Calculated properties

Formula & Symmetry & Theory & N$_v$*K* for holes (HSE06) & Smallest principal hole effective mass (HSE06) [mₑ] & Maximum effective mass of holes over all directions with the HSE06 hybrid functional [mₑ] & Minimum vertical separation between the two highest valence bands near the VBM (HSE06) [eV] & Assured N$_v$*K* for holes (HSE06) & Assured valence-band density of states effective mass at the HSE06 level [mₑ] \\
\hline
orthorhombic Ca1 La2 O4 & Cmce, orthorhombic & DFT-HSE06 & 0.8 & 1.61 & 2.25 & 0.17 & 0.8 & 1.71 \\